Computed values

HSE06 predicts that Cl substituting for O in monoclinic CuAgO2 [C2/m, #12] has a transition level above valence band (+1/0) of 0.00 eV and a transition level below conduction band (+1/0) of 0.89 eV.
HSE06 + spin-orbit coupling predicts that free holes in monoclinic Sc2Sr2O5 [C2/m, #12] has a highest power factor over relaxation time (300 K) of 15 ×10¹⁰ W/(m K² s), a highest power factor over relaxation time (600 K) of 30 ×10¹⁰ W/(m K² s) and a highest power factor over relaxation time (900 K) of 37 ×10¹⁰ W/(m K² s).
r2SCAN gives tetragonal Sc2Ba3O5Se [P4/mmm, #123] a strongest infrared line of 291 cm-1, a strongest infrared line's intensity of 4412 km/mol, a total infrared intensity of 10109 km/mol and a highest polar longitudinal frequency of 778 cm-1.
r2SCAN+U gives cubic UAlSr2O6 [Fm-3m, #225] an energy above hull of 25 meV/atom and a density of 6.75 g/cm³.
r2SCAN+rVV10 gives monoclinic OsRbOBr4 [C2/m, #12] an energy of formation of -0.92 eV per atom.
r2SCAN+rVV10 predicts that monoclinic Ag4Sb3Te8 [C2/m, #12] has a mean Bader charge (Ag) of 0.19 e, a mean Bader charge (Sb) of 0.52 e and a mean Bader charge (Te) of -0.29 e.
r2SCAN+rVV10 predicts that tetragonal magnesium gallium selenide [I-42m, #121] has an energy of formation of -0.91 eV per atom.
r2SCAN predicts that Sc2Hf2Ag [I4/mmm] has a site moments (Sc) of 0.22 μB and a site moments (Hf) of 0.16 μB.
HSE06 predicts that monoclinic SnBiRbS3 [P21/m, #11] has a calculated least direct gap of 2.12 eV, a calculated band gap with spin-orbit coupling of 1.50 eV and a calculated least direct gap with spin-orbit coupling of 1.70 eV.
r2SCAN predicts that Pt substituting for Li (10-fold site) in tetragonal Li4OBr2 [I4/mmm, #139] (1 of 36 replaced) has a calculated widest gap near the Fermi level of 3.448 eV and a calculated gap between filled and empty levels of 0.519 eV.
HSEsol predicts that trigonal Hf2NbCr3N6 [P3m1, #156] has a calculated band gap of 0.00 eV.
r2SCAN+rVV10 gives orthorhombic Sn2TiO4 [Pbam, #55] (spin-unpolarized) a shear modulus of 24 GPa and a Young's modulus of 64.3 GPa.
r2SCAN+rVV10 gives non-crystalline In-Si-Zn-O (cation ratio In:Si:Zn = 70:21:9) (remark: a learned potential made the glass) a density of 5.91 g/cm³.
r2SCAN + spin-orbit coupling gives free holes in orthorhombic WO8P2 [Pnma, #62] (remark: The holes are so heavy that they may hop rather than move in bands, which the calculation assumes) a Seebeck coefficient at 600 K (doping 1e+18 per cm³) of 764 μV/K, a Seebeck coefficient at 600 K (doping 1e+19 per cm³) of 565 μV/K, a Seebeck coefficient at 600 K (doping 1e+20 per cm³) of 367 μV/K and a Seebeck coefficient at 600 K (doping 1e+21 per cm³) of 170 μV/K.
r2SCAN predicts that orthorhombic Cr5V6Ge [Immm, #71] has a states at the Fermi level of 0.75 per eV per atom.
HSE06 + spin-orbit coupling gives electrons as charge carriers in triclinic Bi2O5S [P1, #1] a Seebeck coefficient at 900 K (doping 1e+18 per cm³) of -633 μV/K, a Seebeck coefficient at 900 K (doping 1e+19 per cm³) of -436 μV/K, a Seebeck coefficient at 900 K (doping 1e+20 per cm³) of -246 μV/K and a Seebeck coefficient at 900 K (doping 1e+21 per cm³) of -101 μV/K.
r2SCAN+rVV10 gives monoclinic Sc2DyRb3Te6 [C2/m, #12] a field gradient Vzz (Sc) of -0.13 ×10²¹ V/m², a field gradient's asymmetry (Sc) of 0.53, a quadrupole coupling size (Sc) of 0.691 MHz and a highest NQR line (Sc) of 0.144 MHz.
r2SCAN predicts that Sc3Zr3RuBi2 [P-62m] has a quadrupole coupling size (Zr) of 17.7 MHz, a highest NQR line (Zr) of 4.72 MHz, a field gradient Vzz (Ru) of 15.2 ×10²¹ V/m², a field gradient's asymmetry (Ru) of 0.00, a quadrupole coupling size (Ru) of 170 MHz and a highest NQR line (Ru) of 50.9 MHz.
r2SCAN predicts that monoclinic GaPt3Mn [C2/c, #15] has a states at Fermi level with spin-orbit coupling of 0.36 per eV per atom.
r2SCAN predicts that tetragonal Ru2ThGe2 [I4/mmm, #139] has an electrons per atom (filled shells, Ge 4s) of 1.3, a band centre from the Fermi level (filled shells, Ge 4s) of -9.43 eV, an electrons per atom (filled shells, Ge 4p) of 2.7 and a band centre from the Fermi level (filled shells, Ge 4p) of -3.64 eV.
Experiment gives EuPO4 (P21/c) a shear modulus of 63 GPa (monazite) and a Young's modulus of 162 GPa (monazite). r2SCAN0 predicts that monoclinic europium(III) phosphate [P21/c, #14] has an isotropic shear modulus of 66.6 GPa, an isotropic Young's modulus of 171 GPa, an isotropic Poisson's ratio of 0.287, an elastic constant C11 of 272 GPa, an elastic constant C12 of 75.9 GPa and an elastic constant C13 of 85.6 GPa.
r2SCAN+rVV10 predicts that non-crystalline germanium-tellurium-selenium (24 at.% Ge, 11 at.% Te and 65 at.% Se) (remark: a learned potential made the glass) has a mean Born charge (Ge) of 2.38 e, a mean Born charge (Se) of -0.97 e and a mean Born charge (Te) of 0.60 e.
r2SCAN+rVV10 gives the monoclinic Ga18In16EuGeAs36 (010) surface [Pm, #6] a surface energy of 0.70 J/m².
r2SCAN+rVV10 gives rhombohedral KSbTe2S6 [R3, #146] an electron mass (in the ab plane) of 0.54 m_e and an electron mass (along c) of 0.47 m_e.